First-principles data

DFT (r2SCAN) predicts that MgW2Ir3 intermetallic in P4/mmm has a wavelength (dip in reflectance) of 660 nm and a reflectance (dip in reflectance) of 56 %.

HSE06+SOC gives free holes in CuYBaTeSe2 in Cmcm a Seebeck coefficient at 600 K (doping 1e+18 per cm³) of 521 μV/K, a Seebeck coefficient at 600 K (doping 1e+19 per cm³) of 326 μV/K, a Seebeck coefficient at 600 K (doping 1e+20 per cm³) of 155 μV/K and a Seebeck coefficient at 600 K (doping 1e+21 per cm³) of 52 μV/K.

hybrid DFT (HSE06) gives TbKTeSe in R3m (remark: 4f levels left out) a computed band gap of 2.02 eV.

DFT (r2SCAN) gives rubidium magnesium fluoride (Rb4MgF6) in R-3c (T/K = 300) a frequency below which heat is carried in 100 nm grains (50%) of 45 cm-1 and a frequency below which heat is carried in 100 nm grains (90%) of 177 cm-1.

r2SCAN+rVV10 predicts that SnAg2SrSe2S2 in C2 has a mean phonon frequency (Ag) of 77 cm-1, a mean phonon frequency (Sr) of 82 cm-1, a mean phonon frequency (Sn) of 146 cm-1, a mean phonon frequency (Se) of 134 cm-1 and a mean phonon frequency (S) of 218 cm-1.

hybrid DFT (HSE06) predicts that Rb2Tl2HgBr6 in C2/m has a computed least direct gap of 2.76 eV, a computed band gap with spin-orbit coupling of 2.70 eV and a computed least direct gap with spin-orbit coupling of 2.70 eV.

DFT (r2SCAN) gives magnesium rhodium germanide (Mg3Rh4Ge) in R-3m (remark: metallic, and in good metals electrons carry most of the heat) a bulk over shear modulus of 1.83, a longitudinal sound speed of 5.70 km/s, a transverse sound speed of 3.21 km/s, a mean sound speed of 3.57 km/s, a Debye temperature of 438 K and a minimum lattice thermal conductivity of 1.1 W/(m K).

DFT (r2SCAN) predicts that lithium lead chloride (Li2PbCl4) in I-42d has a mean Bader basin volume (Li) of 3.8 Å³, a mean Bader basin volume (Pb) of 23.1 Å³ and a mean Bader basin volume (Cl) of 33.1 Å³.

hybrid DFT (HSE06) predicts that As vacancy in zinc-blende InAs in F-43m has a transition level above valence band (+1/0) of 0.43 eV and a transition level below conduction band (+1/0) of 0.00 eV.

DFT (r2SCAN) gives strontium gallium silicide (SrGa2Si2) in I4/mmm a mean interband ε2 from 800 to 2500 nm of 14.

SevenNet-0 (machine-learned potential) gives rubidium calcium zinc sulfide (Rb2CaZn2S4) in C2/m a lowest optical phonon at the zone centre (negative if imaginary) of 45.30 cm⁻¹.

DFT (r2SCAN) gives Ca2YScSe4 in P2/m a colour CIELAB (L*) of 35, a colour CIELAB (a*) of 21, a colour CIELAB (b*) of -5 and a colour CIELAB (C*) of 22.

r2SCAN shifted to the HSE06 gap gives lithium rhodium oxide (Li3RhO4) in C2/m a computed onset above band gap of 0.17 eV, an onset of direct absorption at 10 per μm of 2.40 eV, a direct absorption at 589 nm of 0.00 per μm and an efficiency of an ideal solar cell 0.5 μm thick by direct absorption of 18.0 %.

r2SCAN with HSE06 band edges predicts that O on P's site in BeZnSi2P4 in I-4 (in the growth that favours it most) has a formation energy with Fermi level in mid gap of 2.70 eV.

r2SCAN+rVV10 gives calcium molybdenum telluride (CaMo6Te6) in P-6 a plasma frequency of 1.65 eV, a rms Fermi velocity of 4.15 ×10⁵ m/s, a resistivity times mean free path of 103 ×10⁻¹⁶ Ω m², a lowest plasma frequency of 0.35 eV, a highest plasma frequency of 2.82 eV and a resistivity times mean free path along best axis of 40.0 ×10⁻¹⁶ Ω m².

r2SCAN+rVV10 with HSE06 band edges predicts that the hexagonal TaB2(10-11)/hexagonal SrAgP(10-12) contact (remark: this method failed a lab check: a barrier's change between two metals on one substrate) has an electron barrier of 0.68 eV and a hole barrier of 0.27 eV.